Computed values

DFT (LDA) predicts that Ga8Te4SeS3 (Pm) has a calculated max. energy gap near E_F of 0.470 eV and a calculated energy gap between occupied and unoccupied states of 0.470 eV.

DFT (r2SCAN) predicts that iron-cobalt-silicon-boron amorphous alloy (60 at.% Fe, 20 at.% Co, 6 at.% Si and 14 at.% B) (remark: a learned potential made the glass) has a ρ of 7.46 g cm⁻³.

DFT (r2SCAN) gives Gd2GeO5 (#15) a highest phonon frequency ω_max of 848 cm⁻¹, a highest zone-centre LO frequency of 844 cm⁻¹, a ⟨ω_ph⟩ of 338 cm⁻¹, a first-moment Debye temperature of 648 K, a maximum phonon gap of 118 cm⁻¹ and an energy of zero-point lattice vibrations of 62.9 meV atom⁻¹.

DFT (r2SCAN) gives Li3PaSn2Te6 (#12) a non-SOC r2SCAN band gap of 0.63 eV.

r²SCAN+U predicts that Li2SrNpF8 (C2) has a size of the spin moment per neptunium atom with spin-orbit interaction included of 2.49 μB and a net μ_spin (SOC) of 2.87 μB per formula unit.

DFT (LDA) gives Pt3S6Se4Ta2 (#156) a D(E) averaged from about 0.4 eV below to about 0.4 eV above E_F of 0.289 states/eV per atom.

r²SCAN+rVV10 predicts that C4Ca3Ir(111) (#12) has a work function Φ of 2.87 eV.

When CsIO3 (cubic, Pm-3m) is measured, the formation enthalpy is -547 kJ/mol. optB88-vdW gives CsIO3 (cesium iodate) (#160) an E_f of -1.13 eV atom⁻¹.

DFT (r2SCAN) predicts that AsNiOSi (#129) has a V_zz(Ni) of 1.58 ×10²¹ V/m², a η_Q(Ni) of 0.00, an abs(C_Q) for Ni of 6.17 MHz, a highest-frequency Ni NQR line of 3.09 MHz, a V_zz(Si) of -5.34 ×10²¹ V/m² and a η_Q(Si) of 0.00.

DFT (r2SCAN) predicts that Au5GaMg(001) (#123) (outermost layer half a plane of Ga, subsurface 2 Au) has an outward relaxation of surface Ga atoms relative to the slab center of -0.14 Å.

hybrid DFT (HSE06) predicts that CeCl6RbTl (#163) has a calculated energy band gap of 2.39 eV.

r²SCAN+rVV10 predicts that Ba5SSe4 (#71) (at 300 K) has a Λ_median of heat-carrying phonons of 37 nm, a median group velocity of heat-carrying phonons of 1.8 km/s and a median heat-carrier lifetime of 20 ps.

r²SCAN+rVV10 predicts that YScPt2 (Fm-3m) has a D(E) averaged from about 0.4 eV below to about 0.4 eV above E_F of 0.547 states/eV per atom.

DFT (r2SCAN) predicts that As2GdLi3 (#164) has a basal-plane hole effective mass of 1.3 m_e and a c-axis hole effective mass of 0.17 m_e.

DFT (r2SCAN) gives RbK5F6 (C2/m) an energy spacing of the two uppermost valence bands of 0.00 eV.

HSE06 + spin-orbit coupling gives holes in B5Ba2LiO10 (#11) a Seebeck coefficient (1e+18 cm⁻³ doping, 600 K) of 760 μV K⁻¹, a Seebeck coefficient (1e+19 cm⁻³ doping, 600 K) of 562 μV K⁻¹, a Seebeck coefficient (1e+20 cm⁻³ doping, 600 K) of 364 μV K⁻¹ and a Seebeck coefficient (1e+21 cm⁻³ doping, 600 K) of 168 μV K⁻¹.